Calculated properties

| Crystal | Space group | Functional | Result | measured |
|---|---|---|---|---|
| Zr3Nb4N8 | Cm, monoclinic | r2SCAN | shear modulus of elasticity 165 GPa; E 410 GPa | - |
| K7La5H2O10 | P-3m1, trigonal | r2SCAN | shear modulus of elasticity 33 GPa; E 84 GPa | - |
| Co2(AsO4)Cl | P21/m, monoclinic | PBEsol | shear modulus of elasticity 35 GPa; E 93 GPa | - |
| ScSe2 | C2/m, monoclinic | r2SCAN | shear modulus of elasticity 30.3 GPa; E 79.1 GPa; lateral contraction ratio ν 0.31; mass density 4.85 g/cc; bulk modulus 66.2 GPa; universal elastic anisotropy (AU) 1.3 | - |
| 1T-SiTe2 | P-3m1 | r2SCAN+rVV10 | shear modulus of elasticity 11.7 GPa; E 31.3 GPa; lateral contraction ratio ν 0.34; mass density 5.62 g/cc; bulk modulus 25.4 GPa; universal elastic anisotropy (AU) 2.3 | SiTe2 (phase not stated): density 4.39 g/cm³ |
| MnRh6Sn | P4/mmm, tetragonal | r2SCAN | shear modulus of elasticity 96.4 GPa; E 253 GPa; lateral contraction ratio ν 0.31; mass density 11.4 g/cc; bulk modulus 223 GPa; universal elastic anisotropy (AU) 0.67 | - |
| C12H10Br4 | P-1, triclinic | r2SCAN+rVV10 | shear modulus of elasticity 6.0 GPa; E 15.4 GPa; lateral contraction ratio ν 0.28; mass density 2.49 g/cc; bulk modulus 11.4 GPa; universal elastic anisotropy (AU) 0.72 | - |
| WCrRhIr | Pmmm, orthorhombic | r2SCAN | shear modulus of elasticity 169 GPa; E 422 GPa; lateral contraction ratio ν 0.25; mass density 15.8 g/cc; bulk modulus 283 GPa; universal elastic anisotropy (AU) 0.53 | - |
| Mg3Ru3Ge2Si | P-62m, hexagonal | r2SCAN | shear modulus of elasticity 69.8 GPa; E 181 GPa; lateral contraction ratio ν 0.29; mass density 6.80 g/cc; bulk modulus 142 GPa; universal elastic anisotropy (AU) 0.21 | - |
| ZnS (zinc sulfide) | P3m1, trigonal | r2SCAN | shear modulus of elasticity 35.7 GPa; E 92.9 GPa; lateral contraction ratio ν 0.30; mass density 4.13 g/cc; bulk modulus 78.5 GPa; universal elastic anisotropy (AU) 0.17 | ZnS (F-43m): Poisson's ratio 0.28 (multispectral grade); ZnS (phase not stated): Young's modulus 75 GPa (polycrystal, CVD); ZnS (sphalerite, F-43m): shear modulus 32.3 GPa (isotropic polycrystalline average), bulk modulus 77.1 GPa (298 K, adiabatic); ZnS (wurtzite, P63mc): density 4.1 g/cm³ (synthetic) |
| NdMg3 | Fm-3m, cubic | r2SCAN | shear modulus of elasticity 30.1 GPa; E 72.4 GPa; lateral contraction ratio ν 0.20; mass density 3.56 g/cc; bulk modulus 40.7 GPa; universal elastic anisotropy (AU) 1.0 | - |
| Ti3Pt2Ga4 | C2/m | r2SCAN | shear modulus of elasticity 74.9 GPa; E 192 GPa; lateral contraction ratio ν 0.28; mass density 9.64 g/cc; bulk modulus 145 GPa; universal elastic anisotropy (AU) 0.28 | - |